crystal & symmetry & method & result \\
\hline
Zr$_{7}$C$_{2}$ & P6$_{3}$/mmc & r²SCAN & cell volume V (Z = 2) 351.0 Å³; volume per atom 19.50 Å³ \\
Ta$_{5}$NbCd$_{3}$Ag & Amm2 & r²SCAN & unit-cell volume (20 atoms) 373.8 Å³ \\